[r²SCAN+rVV10 with HSE06 band edges] IrO2(110) contact to single-layer MoSSe (Se side down) (remark: this method failed a lab check: a barrier's change between two contacts, against spectra): Schottky barrier to the conduction band = 1.78 eV, Schottky barrier to the valence band = 0.168 eV
[HSE06] GdVO4 in I41/amd, Si substituting for O, 12.5% Si: computed electronic gap between occupied and empty levels = 1.632 eV, total magnetization of the cell = 16 μB, largest atomic spin magnetic moment = 6.940 μB
[r²SCAN with HSE06 band edges] AuCo gate electrode on a-SiO2 (remark: a learned potential made the glass; doubtful): Schottky barrier to the valence band = 4.43 eV
[r2SCAN] Ir2InSi2 in I4/mmm, #139: E_form = -0.56 eV atom⁻¹
[PBEsol+DMFT] SrMnIrAs2 in F222, #22, uniaxially strained by +0.8% along [001]: largest screened d-shell local moment in the paramagnetic phase = 2.492 μB, largest instantaneous d-shell magnetic moment = 2.941 μB
[r²SCAN+rVV10] SiC(110) (F-43m) deposited on cubic NaBr(100): ideal work of separation = 0.353 J m⁻², shortest interatomic distance across the interface = 2.53 Å, interface dipole Δ = 1.13 eV
[PBEsol+DMFT at 600 K with a fixed double counting] Mn2VGa in Fm-3m, #225: magnetic-ion share of the DMFT DOS at the gap edge where that share is smaller (0 if gapless or if a wide band sets the gap) = 0.00 %
[HLE16] CdZn3S3Se in P3m1, #156: effective mass of electrons = 0.26 m0
[r2SCAN] ScNbO4 in Pnc2, #30: principal component of the electric field gradient at the scandium site = -2.24 ×10²¹ V/m², η of the EFG at Sc = 0.36, size of the Sc NMR quadrupolar coupling C_Q = 11.9 MHz, highest Sc NQR frequency = 2.52 MHz, principal component of the electric field gradient at the niobium site = -10.6 ×10²¹ V/m², η of the EFG at Nb = 0.94
[r²SCAN+rVV10] C2H5AgN2O5(100) surface in P21/c, #14, outermost layer H (out of CH2), subsurface H, H, C, N, O, CH (out of CH2) and H, from the bulk band edges: E_vac − E_VBM = 4.76 eV
[r2SCAN] Nb6C5O in C2/m, #12: average volume per atom = 11.3 Å3/atom
[TPSS] Hf2SnGeO8 in Imm2, #44 (remark: doubtful: it includes the strain energy of another functional's geometry): relative energy vs. Immm ordering = 25.79 meV/atom
[r²SCAN+U] MgNiMn3O8 in Pmn21: max. atomic moment = 2.63 μB, J_s = 0.00 T, E(lowest non-FM order) − E(FM) = -11 meV per magnetic atom
[r2SCAN] C49-TiSi2(010) contact on Si0.5Ge0.5(001) with Ga at the Ge or Si site of the interface, 0.81·10¹⁴ at./cm² (remark: a nearly equal site gives another shift; an idealized interface; this method failed its lab check): segregation energy from bulk Si0.5Ge0.5 = -0.66 eV, segregation energy from bulk C49-TiSi2 = -0.36 eV
[HSE06] K2NaMnCl6 in I4/m, #87: largest absolute integrated magnetization in any Mn atomic sphere = 3.73 μB
[r²SCAN+rVV10] SrBiCuTe3 in P21/m, #11: number of electrons in occupied 6s states per Bi atom = 2.0, occupied Bi 6s band center relative to the valence band maximum = -11.27 eV, number of electrons in occupied 6p states per Bi atom = 2.5, number of electrons in occupied 3d states per Cu atom = 9.9, occupied Cu 3d band center relative to the valence band maximum = -2.26 eV, number of electrons in occupied 5s states per Te atom = 1.8
[HISS] Au3CuIn2 in P3m1, #156: computed bandgap energy = 0.00 eV
[r²SCAN+rVV10] RbIBr2 in P63/mmc: basal-plane hole effective mass = 6.4 m0, m_h* (∥ c) = 1.5 m0
[r2SCAN] RbPbPdF6 in Imma, #74: average QTAIM atomic volume of Rb = 28.0 Å^3, average QTAIM atomic volume of Pb = 21.4 Å^3, average QTAIM atomic volume of Pd = 12.4 Å^3, average QTAIM atomic volume of F = 15.9 Å^3
[r²SCAN+U] MnCmGeO5 in P-1: average volume per atom = 12.3 Å3/atom
[HSE06 with spin-orbit coupling where it matters, averaged at 300 K, over all directions] Cu2ZnSiTe2S2 in C2, #5: avg. m_h* at the HSE06 level = 0.63 m0
[r²SCAN+rVV10] FrLiPbS2 in C2/m, #12: DOS effective mass m_d* of the conduction band = 0.52 m0, conduction band effective density of states N_c at 300 K = 9.5e+18 cm^-3, energy offset of the second conduction band from the first = 0.53 eV, hole effective mass m_h* = 2.3 m0, hole DOS mass m_dh = 4.7 m0, N_V (300 K) = 2.6e+20 cm^-3
[PBEsol] LuScTa2O8 in C2: average volume per atom = 11.3 Å3/atom
[r²SCAN shifted to the HSE06 gap] Na4ScIn3S8 in R-3m: static refractive index n(0) = 2.35, electronic part of the relative permittivity (ε_el) = 5.50, RI at 589 nm = 2.48, birefringence Δn at long wavelengths = 0.132, Δn at 589 nm = 0.179, direct-transition absorption onset at α = 1 × 10⁴ cm⁻¹ = 3.02 eV